Calculated properties

Calculations on GaRh2Se4 (Fd-3m) with r²SCAN yield a DOS-weighted average of E − E$_F$ over occupied Se 4p states of -4.18 eV. With r²SCAN+rVV10, we obtain for La$_6$BiSe$_5$ (C2/m) a DOS-weighted average of E − E$_F$ over occupied Bi 6p states of -2.38 eV, an electron occupation of the 4p subshell per selenium atom of 4.5 and a DOS-weighted average of E − E$_F$ over occupied Se 4p states of -4.41 eV. With r²SCAN+rVV10, we obtain for Cs3In2I5Br2 (I4/mmm) a DOS-weighted average of E − E$_F$ over occupied I 5p states of -3.00 eV, an electron occupation of the 4p subshell per bromine atom of 5.6 and a DOS-weighted average of E − E$_F$ over occupied Br 4p states of -3.11 eV. Calculations on Sc$_5$As$_4$Te (Immm) with r²SCAN yield a DOS-weighted average of E − E$_F$ over occupied Te 5s states of -12.65 eV, an electron occupation of the 5p subshell per tellurium atom of 4.6 and a DOS-weighted average of E − E$_F$ over occupied Te 5p states of -4.25 eV. With r²SCAN, we obtain for ordered SnAs$_{0.2}$P$_{0.8}$ (Immm) a DOS-weighted average of E − E$_F$ over occupied As 4p states of -3.44 eV, an electron occupation of the 3p subshell per phosphorus atom of 3.7 and a DOS-weighted average of E − E$_F$ over occupied P 3p states of -3.51 eV. Calculations on Sn$_6$AsTe$_3$S$_2$ (C2/m) with r²SCAN+rVV10 yield a DOS-weighted average of E − E$_F$ over occupied S 3p states of -3.52 eV. With r²SCAN+rVV10, we obtain for Cs$_3$Ce$_3$SnS$_8$ (R-3m) a DOS-weighted average of E − E$_F$ over occupied Sn 5s states of -7.37 eV, an electron occupation of the 5p subshell per tin atom of 1.8, an electron occupation of the 3p subshell per sulfur atom of 4.8 and a DOS-weighted average of E − E$_F$ over occupied S 3p states of -2.69 eV. With r²SCAN+rVV10, we obtain for Sn$_3$Sb$_2$As (I4/mmm) a DOS-weighted average of E − E$_F$ over occupied Sb 5p states of -3.07 eV, an electron occupation of the 4s subshell per arsenic atom of 1.7, a DOS-weighted average of E − E$_F$ over occupied As 4s states of -10.55 eV, an electron occupation of the 4p subshell per arsenic atom of 3.6 and a DOS-weighted average of E − E$_F$ over occupied As 4p states of -2.82 eV.